Computed values

[DFT-HSE06] cubic Rb₂GeF₆ (space group Fm3̄m): calculated band gap = 8.8 eV
[DFT-HSE06] orthorhombic PdHf₂N (space group Cmcm), uniaxial strain ε = +2% along [100]: calculated band gap = 0.0 eV
[DFT-r2SCAN] rhombohedral AlZnSbTe (space group R3m), uniaxial ε_[11̄00] = +2%, ε⊥ = 0: calculated band gap = 1.5 eV
[DFT-r2SCAN] tetragonal BiNi₂ZrSc₄ (space group I4/mcm): calculated band gap = 0.0 eV
[DFT-HSE06] monoclinic CsH₂BrF₈ (space group C2/m): calculated band gap = 5.0 eV
[DFT-HSE06] cubic ReTmSr₂O₆ (space group Fm3̄m) (remark: 4f levels left out): calculated band gap = 0.1 eV
[DFT-r2SCAN] monoclinic Al₅CaP₃ (space group Pm): calculated band gap = 0.0 eV
[DFT-r2SCAN] tetragonal InMg₄Ca₅ (space group P4/mmm): calculated band gap = 0.0 eV
[DFT-HSE06] triclinic C₁₄H₁₄MoO₆ (space group P1̄): calculated band gap = 3.5 eV
[rev-vdW-DF2] Ga5Al3TeSe7 (space group P3m1), at 1.5 GPa: calculated band gap = 0.4 eV
[DFT-HSE06] triclinic Pd₂Li₆O₇ (space group P1̄): calculated band gap = 2.4 eV
[DFT-PBEsol] tetragonal PbCs₂F₂Cl₂ (100) (space group I4/mmm), 7.3 Å slab: calculated band gap = 3.5 eV
[DFT-PBEsol] orthorhombic Cu₁₂Al₃Ti (space group Fmm2), uniaxial strain ε = -0.5% along [100]: calculated band gap = 0.0 eV
[DFT-HSE06] orthorhombic Sn₄CaTe₅ (space group Immm): calculated band gap = 0.6 eV
[r2SCAN+rVV10] monoclinic YRbI₄ (space group C2/c): calculated band gap = 3.4 eV
[DFT-HSE06] triclinic C₁₃H₁₄ClN₅ (space group P1̄): calculated band gap = 3.3 eV